Zn2CuSeO6 (C2/c) was studied in r2SCAN, where its volume equals 10.6 A^3/atom. Within optPBE-vdW, GaGeAs (R-3m) is found to have a volume of 24.3 A^3/atom.